Simulation summary

Within r2SCAN+rVV10, amorphous Zn80Mg11Ga9 oxide (remark: a learned potential made the glass) is found to have a mass density (ρ) of 5.18 g/cm³.
RhCu5 intermetallic (space group P2/m, #10) was studied in PBEsol, where its calculated density equals 9.872 g/cm³, its average distance from each atom to its closest neighbor equals 2.514 angstrom, its length of lattice vector a equals 4.382 angstrom, its b lattice parameter equals 2.587 angstrom, its c-axis lattice parameter equals 6.245 angstrom and its interaxial angle β in the conventional cell equals 91.76 °.
Within r²SCAN, the iridium platinum phosphide IrPtP4 (space group Pbca, #61) is found to have a calculated density of 9.19 g/cm³ and an atomization energy per atom of 5.19 eV atom⁻¹.
non-crystalline silicon lanthanum oxynitride (Si0.81La0.19O1.482N0.282) was studied in r2SCAN+rVV10 (remark: a learned potential made the glass), where its mass density (ρ) equals 3.300 g/cm³, its Young's modulus (Y) equals 81.466 GPa, its avg. CN of cations equals 4.493, its mean bond length ⟨d⟩ equals 1.895 angstrom and its formation energy per atom (E_form) equals -2.778 eV atom⁻¹.
TaAu2 intermetallic (space group P4/nmm, #129) was studied in r²SCAN, where its calculated density equals 18.10 g/cm³, its ΔE vs. competing phases equals -2 meV per atom, its atomization energy per atom equals 5.03 eV atom⁻¹ and its electronic DOS g(E_F) equals 0.35 per eV per atom.
Y8TiSi7O28 (space group Cm, #8) (spin polarisation off) was studied in r2SCAN0, where its calculated density equals 4.06 g/cm³.
Within r²SCAN, AgAlTeSe (space group I212121, #24) is found to have a calculated density of 5.136 g/cm³, an average distance from each atom to its closest neighbor of 2.539 angstrom, a length of lattice vector a of 6.112 angstrom, a b lattice parameter of 6.311 angstrom, a c-axis lattice parameter of 11.45 angstrom and a mean bond length at the Te site for 4-fold coordination of 2.693 angstrom.
Within r²SCAN, the indium carbide In4C3 (space group I-43d, #220) is found to have a calculated density of 6.12 g/cm³ and an atomization energy per atom of 3.69 eV atom⁻¹.
Within r²SCAN, a-Fe0.71B0.22C0.07 (remark: a learned potential made the glass) is found to have a mass density (ρ) of 7.165 g/cm³, a CN_avg of 11.705, a mean bond length ⟨d⟩ of 2.415 angstrom and a formation energy per atom (E_form) of 0.070 eV atom⁻¹.
Within r²SCAN, As4S (space group Pmma) is found to have a calculated density of 4.03 g/cm³ and an atomization energy per atom of 2.91 eV atom⁻¹. As measured, As4S (duranusite, Pmna) has a density of 4.53 g/cm³ (calculated from X-ray cell).
Na2HPS4 (space group Cm, #8) was studied in r²SCAN, where its calculated density equals 1.875 g/cm³, its average distance from each atom to its closest neighbor equals 2.034 angstrom, its length of lattice vector a equals 8.040 angstrom, its b lattice parameter equals 10.22 angstrom, its c-axis lattice parameter equals 5.823 angstrom and its interaxial angle β in the conventional cell equals 130.3 °.
the lanthanum praseodymium fluoride LaPrF6 (space group P321, #150) was studied in r2SCAN+rVV10, where its calculated density equals 6.16 g/cm³ and its ΔE vs. competing phases equals 1 meV per atom.
La11Se8S8 (space group P-4, #81) was studied in r²SCAN, where its calculated density equals 5.60 g/cm³, its ΔE vs. competing phases equals 24 meV per atom, its atomization energy per atom equals 5.63 eV atom⁻¹ and its electronic DOS g(E_F) equals 0.35 per eV per atom.
Within r²SCAN, Ca6Al2NF (space group Fm-3m, #225) is found to have a calculated density of 2.31 g/cm³.
the rubidium tantalum tungsten nitride RbTa2W2N5 (space group P-6m2, #187) was studied in r²SCAN, where its calculated density equals 12.73 g/cm³, its atomization energy per atom equals 6.46 eV atom⁻¹ and its electronic DOS g(E_F) equals 0.058 per eV per atom.
the copper gold silicide Cu2Au2Si (space group Fmm2, #42) was studied in r²SCAN, where its calculated density equals 11.8 g/cm³.
the chromium molybdenum oxide CrMoO6 (space group P21/c, #14) was studied in r²SCAN, where its calculated density equals 3.35 g/cm³, its ΔE vs. competing phases equals 61 meV per atom and its atomization energy per atom equals 5.08 eV atom⁻¹.
Within r²SCAN, the chromium manganese ruthenium antimonide CrMnRuSb (space group F-43m, #216) is found to have a calculated density of 8.94 g/cm³.
Within r²SCAN, the calcium zirconium carbide CaZr5C3 (space group P21/m, #11) is found to have a calculated density of 5.20 g/cm³, a ΔE vs. competing phases of 66 meV per atom and an atomization energy per atom of 6.60 eV atom⁻¹.
Within r²SCAN, Zr2Pd3Cu (space group P4mm) is found to have a calculated density of 9.34 g/cm³, a ΔE vs. competing phases of -9 meV per atom, an atomization energy per atom of 5.26 eV atom⁻¹ and an electronic DOS g(E_F) of 0.30 per eV per atom.
LaBi3Te6 (space group P21/m) was studied in r2SCAN+rVV10, where its calculated density equals 7.14 g/cm³ and its atomization energy per atom equals 3.34 eV atom⁻¹.
Within r2SCAN+rVV10, CdAlSbS (space group Pca21, #29) is found to have a calculated density of 4.56 g/cm³, a ΔE vs. competing phases of 46 meV per atom and an atomization energy per atom of 3.28 eV atom⁻¹.
Ta3VRu4 intermetallic (space group Pmmm, #47) was studied in r²SCAN, where its calculated density equals 13.5 g/cm³.
Lu8InAl7O24 (space group P-1) was studied in PBE0, where its calculated density equals 8.43 g/cm³ and its ΔE vs. competing phases equals 44 meV per atom.